Calculated properties

Q: What does r2SCAN give for tetragonal Sr₂MgIn₁₂ (space group P4/nbm)?
A: The E_hull is 19 meV atom⁻¹, the E_coh is 2.55 eV atom⁻¹, the DOS at the Fermi level is 0.21 per eV per atom, the band-structure Sommerfeld coefficient γ_band is 7.5 mJ/(mol K²) and the D_calc is 6.17 g cm⁻³.

Task: estimate the a learned potential, harmonic, at constant volume, without any electrons' part, on a structure that the potential relaxed and DFT didn't result for rhombohedral yttrium scandate (YScO3) (space group R3̄).
Answer: harmonic heat capacity at 298 K by a learned potential 97.0 J/(mol K)

Task: estimate the PBEsol+DMFT result for Ti2Ag (space group I4/mmm).
Answer: electronic specific heat coefficient 5.220 mJ/(mol K²)

Q: What does r2SCAN give for tetragonal Ti₂NbIr (space group P4₂/mmc)?
A: The E_hull is 0.0 meV atom⁻¹, the E_coh is 6.33 eV atom⁻¹, the DOS at the Fermi level is 0.72 per eV per atom, the band-structure Sommerfeld coefficient γ_band is 6.80 mJ/(mol K²), the D_calc is 9.80 g cm⁻³ and the SOC-corrected formation energy is -0.604 eV atom⁻¹.

Task: estimate the PBEsol+DMFT result for monoclinic MnFeAs₄ (space group P2/m).
Answer: electronic specific heat coefficient 31.788 mJ/(mol K²)

As measured, NbTe2 (C2/m) has a Sommerfeld coefficient of 3 mJ/(mol K²).
Q: What does PBEsol+DMFT give for 1T-NbTe2 (space group P-3m1)?
A: The electronic specific heat coefficient is 5.535 mJ/(mol K²).

Q: What does r2SCAN give for TiNbMoMn (space group F-43m)?
A: The E_hull is 72 meV atom⁻¹, the E_coh is 5.05 eV atom⁻¹, the DOS at the Fermi level is 1.06 per eV per atom, the band-structure Sommerfeld coefficient γ_band is 9.96 mJ/(mol K²) and the D_calc is 7.73 g cm⁻³.

Task: estimate the r2SCAN result for Sc3Zn5 (space group I4/mmm).
Answer: E_hull 46 meV atom⁻¹, E_coh 2.79 eV atom⁻¹, DOS at the Fermi level 0.25 per eV per atom, band-structure Sommerfeld coefficient γ_band 4.72 mJ/(mol K²) and D_calc 5.63 g cm⁻³

Task: estimate the PET-MAD, harmonic, at constant volume, on a structure that the potential relaxed and DFT didn't result for BaPt5In2 (space group Pnnm).
Answer: harmonic heat capacity at 298 K by a learned potential 195.2 J/(mol K)

Q: What does r2SCAN give for SrCa2Si6 (space group C2/m)?
A: The E_hull is 18 meV atom⁻¹, the E_coh is 4.18 eV atom⁻¹, the DOS at the Fermi level is 0.16 per eV per atom, the band-structure Sommerfeld coefficient γ_band is 3.42 mJ/(mol K²) and the D_calc is 2.80 g cm⁻³.

Q: What does r2SCAN give for monoclinic FeSbSe (space group P2₁/c)?
A: The C_v(50 K) is 13.8 J/(mol K), the C_v(100 K) is 40.2 J/(mol K), the C_v(200 K) is 62.4 J/(mol K), the C_v(298 K) is 68.7 J/(mol K), the C_v(600 K) is 73.2 J/(mol K) and the C_v(1000 K) is 74.1 J/(mol K).

Task: estimate the r2SCAN result for tetragonal Ta₃Mn (space group P4/mmm).
Answer: wavenumber of the lowest-lying optical phonon at the Brillouin zone centre (negative if imaginary) 126.8 cm-1, coefficient of linear expansion at 300 K averaged over the three principal axes 6.966 10⁻⁶/K, mode-averaged Grüneisen parameter at T = 300 K 1.802, constant-pressure heat capacity (Cp) at 300 K 98.60 J/(mol K) and entropy at 298.15 K 141.36 J/(mol K)

Task: estimate the r2SCAN result for Y2ScIn3 (space group P4/mmm).
Answer: E_hull 31 meV atom⁻¹, E_coh 3.81 eV atom⁻¹, DOS at the Fermi level 0.53 per eV per atom, band-structure Sommerfeld coefficient γ_band 7.50 mJ/(mol K²) and D_calc 6.26 g cm⁻³

Task: estimate the r²SCAN+rVV10 result for SiO₂-Al₂O₃-La₂O₃ glass (molar ratio 54:24.1:21.9) (remark: a learned potential made the glass).
Answer: phonon entropy S_ph (T = 300 K) 2.12 k_B per atom and E_ZPE 84.9 meV atom⁻¹

As measured, CaV2O6 (C2/m) has a heat capacity of 166.8 J/(mol K) (single crystal, 298 K).
Task: estimate the r2SCAN result for monoclinic calcium metavanadate (CaV2O6) (space group C2/c).
Answer: C_v(50 K) 32.4 J/(mol K), C_v(100 K) 76.5 J/(mol K), C_v(200 K) 133.2 J/(mol K), C_v(298 K) 163.8 J/(mol K), C_v(600 K) 202.5 J/(mol K) and C_v(1000 K) 216.0 J/(mol K)

Task: estimate the r²SCAN+U result for monoclinic Y₂FeCrO₆ (space group P2₁/c).
Answer: C_v(50 K) 21 J/(mol K), C_v(100 K) 70 J/(mol K), C_v(200 K) 151 J/(mol K), C_v(298 K) 193 J/(mol K), C_v(600 K) 233 J/(mol K) and C_v(1000 K) 243 J/(mol K)